Simulation summary

formula & space group & system & functional & remark & result \\
\hline
monoclinic Hf$_{3}$Co$_{7}$Ni$_{2}$ & No. 12 & point defect Ru$_\text{Ni}$, on 1 of 6 sublattice sites & N12 & - & electronic density of states near the Fermi level (within about 0.4 eV) 1.317 states/eV per atom; spin polarisation near the Fermi level -23.08 %; M$_{tot}$ per cell 13.95 μB; maximum spin magnetic moment on a single atom 0.795 μB \\
NaCl-type InAs & - & point defect Ni$_\text{In}$, on 1 of 16 sublattice sites & hybrid DFT (HSE06) & - & electronic density of states near the Fermi level (within about 0.4 eV) 0.428 states/eV per atom \\
orthorhombic Rh$_{2}$CuNiAl$_{2}$ & No. 65 & - & DFT-LDA & - & electronic density of states near the Fermi level (within about 0.4 eV) 0.582 states/eV per atom \\
orthorhombic CaAg$_{2}$TeSe$_{4}$ & No. 74 & point defect v$_\text{Ag}^{×}$ (site 2 of 2), 32-atom host supercell & HSE03 & - & electronic density of states near the Fermi level (within about 0.4 eV) 0.394 states/eV per atom \\
Y3Sc3Zn2N2 & R-3m & 1 + 1 superlattice & DFT (r2SCAN) & - & electronic density of states near the Fermi level (within about 0.4 eV) 0.723 states/eV per atom \\
orthorhombic SnGeSeTe$_{3}$ & No. 36 & - & rev-vdW-DF2 & - & electronic density of states near the Fermi level (within about 0.4 eV) 0.419 states/eV per atom \\
monoclinic Ti$_{2}$Ni$_{2}$SiGe & No. 11 & at p = 4 GPa & hybrid DFT (HSE06) & doubtful: the average over energy may be far from the value at the Fermi level itself, and can even change the other way & electronic density of states near the Fermi level (within about 0.4 eV) 0.216 states/eV per atom \\
monoclinic CaCu$_{3}$Si$_{2}$ & No. 12 & - & DFT (r2SCAN) & - & electronic density of states near the Fermi level (within about 0.4 eV) 0.385 states/eV per atom; total energy with respect to the P6/mmm structure -85.33 meV/atom \\
cubic ScCoPdZn & No. 216 & - & DFT (PBEsol) & - & electronic density of states near the Fermi level (within about 0.4 eV) 0.519 states/eV per atom \\
tetragonal Mg$_{2}$TaPt$_{3}$ & No. 123 & - & WC & - & electronic density of states near the Fermi level (within about 0.4 eV) 0.416 states/eV per atom \\
La4Ga3Sn & Pmm2 & - & DFT (r2SCAN) & - & electronic density of states near the Fermi level (within about 0.4 eV) 0.859 states/eV per atom \\
Pd5SnSe & P4/mmm & - & WC & - & electronic density of states near the Fermi level (within about 0.4 eV) 0.569 states/eV per atom \\
trigonal LaCrN$_{2}$ & No. 152 & - & OFR2 & - & electronic density of states near the Fermi level (within about 0.4 eV) 0.639 states/eV per atom \\
SnSi3CGe3 & Pmm2 & B substituting for C, 1 in 4 & DFT-LDA & - & electronic density of states near the Fermi level (within about 0.4 eV) 0.118 states/eV per atom \\
tetragonal LaIn$_{2}$Al$_{2}$ & No. 139 & - & DFT-LDA & - & electronic density of states near the Fermi level (within about 0.4 eV) 0.454 states/eV per atom \\
Nb6IrPt & Pm-3 & - & DFT (PBEsol) & - & electronic density of states near the Fermi level (within about 0.4 eV) 0.894 states/eV per atom; VRH shear modulus G 99.89 GPa; Young's modulus E in the Hill approximation 262.3 GPa; Γ-point frequency of the computational cell's topmost phonon branch 284.8 cm⁻¹; formation energy referenced to the Pm-3n phases of Nb$_{3}$Pt and Nb$_{3}$Ir -3.220 meV/atom; ν$_{H}$ 0.313 \\
tetragonal ScRuPtSn & No. 119 & point defect Sb$_\text{Sn}$, on 1 of 8 sublattice sites & TM & - & electronic density of states near the Fermi level (within about 0.4 eV) 0.310 states/eV per atom \\
Sc3Ag4Ge2 & P31m & neutral N interstitial, 27-atom cell & DFT (PBEsol) & - & electronic density of states near the Fermi level (within about 0.4 eV) 0.458 states/eV per atom \\
HfSc5Ru4Ni2 & I4/mmm & - & hybrid DFT (HSE06) & - & electronic density of states near the Fermi level (within about 0.4 eV) 0.313 states/eV per atom; formation energy referenced to the P4/mmm phases of Sc$_{3}$Ru$_{2}$Ni and Hf$_{3}$Ru$_{2}$Ni -52.28 meV/atom \\
trigonal Sr$_{3}$FeNb$_{2}$O$_{9}$ & No. 164 & - & DFT (r2SCAN) & - & electronic density of states near the Fermi level (within about 0.4 eV) 0.158 states/eV per atom; spin polarisation near the Fermi level -95.97 %; VRH shear modulus G 76.02 GPa; Young's modulus E in the Hill approximation 197.8 GPa; second-order elastic constant C$_{11}$ 267.7 GPa; second-order elastic constant C$_{12}$ 107.3 GPa \\
La4Pt4SbP3 & Imm2 & - & r2SCAN-L & - & electronic density of states near the Fermi level (within about 0.4 eV) 0.413 states/eV per atom \\
Y8Ir6CuAu & I4/mmm & - & DFT (r2SCAN) & - & electronic density of states near the Fermi level (within about 0.4 eV) 0.476 states/eV per atom; formation energy referenced to the P4/mmm phases of Y$_{4}$Ir$_{3}$Au and Y$_{4}$Ir$_{3}$Cu -0.707 meV/atom \\
monoclinic Sc$_{6}$Bi$_{2}$SbS$_{3}$ & No. 12 & with the lattice vectors of Sc$_{6}$Bi$_{2}$SbSe$_{3}$ & N12 & - & electronic density of states near the Fermi level (within about 0.4 eV) 0.566 states/eV per atom \\
rhombohedral Pt$_{3}$GaO$_{8}$ & No. 166 & point defect Hg$_\text{Ga}$, on 1 of 4 sublattice sites & DFT-LDA & - & electronic density of states near the Fermi level (within about 0.4 eV) 0.551 states/eV per atom \\